| compound | symmetry | system | functional | phonon contribution to the electrical resistivity at 300 K [μΩ·cm] | electron mean free path λ at 300 K (r2SCAN, with any SOC correction) [nm] |
|---|---|---|---|---|---|
| NiGaGe | F-43m, No. 216 | spin-orbit: if heavy | phonons alone in r2SCAN, at 300 K | 9.58 | 10.0 |